First-principles data

Task: estimate the r2SCAN+rVV10 result for RaLaTi₂O₆ (space group Pm3̄m, No. 221).
Answer: cell volume (Z = 4) 504.4 Å³

Task: estimate the PBEsol result for Hf2V6SiGe3 (space group C2).
Answer: volume of the unit cell 358.0 Å³ and number of formula units Z 2

Q: What does PBEsol give for 211 MAX phase vanadium aluminum carbide?
A: The volume of the conventional unit cell is 93.51 Å³ and the number of formula units Z is 2.

Task: estimate the r2SCAN+rVV10 result for KAgSn₂Cl₆ (space group P1, No. 1).
Answer: unit cell volume (10 atoms) 276.6 Å³

Q: What does PBEsol give for Zr₂InC MAX phase?
A: The cell volume is 143.4 Å³ and the number of formula units Z is 2.

Q: What does LDA give for Pb2CdH6 (space group I4/mmm)?
A: The cell volume is 210.6 Å³ and the number of formula units Z is 2.

Task: estimate the vdW-DF-C09 result for silver bromide (AgBr) (space group F4̄3m, No. 216).
Answer: volume of the unit cell 229.1 Å³ and number of formula units Z 4

Task: estimate the r2SCAN result for RuIrO₄ (space group Cmmm, No. 65).
Answer: volume of the unit cell (Z = 2) 126.4 Å³

Q: What does r2SCAN+U give for copper germanate (CuGeO₃) (space group P2₁/c, No. 14)?
A: The unit cell volume is 204.6 Å³, the number of atoms in the cell is 20 and the volume per atom is 10.23 Å³.

Q: What does r2SCAN give for Ca₂HoZn₃ (space group P4/mmm, No. 123)?
A: The volume of the conventional unit cell (6 atoms) is 140.6 Å³ and the volume per atom is 23.44 Å³.

Q: What does AM05 give for Ta2W2GeSi7 (space group Imm2)?
A: The cell volume is 336.0 Å³ and the number of formula units Z is 2.

Task: estimate the MEAM (force field) result for MnFeCo₆ (space group P4/mmm, No. 123).
Answer: unit cell volume (8 atoms) 89.95 Å³ and volume per atom 11.24 Å³

Q: What does PBEsol give for WPtPd (space group Imm2, No. 44)?
A: The cell volume is 88.66 Å³ and the number of atoms in the cell is 6.

Q: What does PET-OMat-S (machine-learned potential) give for MoVC₂ (space group P3̄m1, No. 164)?
A: The volume of the conventional unit cell is 39.73 Å³ and the number of formula units Z is 1.

Q: What does r2SCAN+SOC give for YPtZnAl₂ (space group I4mm, No. 107)?
A: The volume of the unit cell is 184.1 Å³ and the number of atoms in the cell is 10.

Q: What does r2SCAN give for Cu₂InAlSe₂S₂ (space group C2, No. 5)?
A: The unit cell volume is 340.5 Å³ and the number of formula units Z is 2.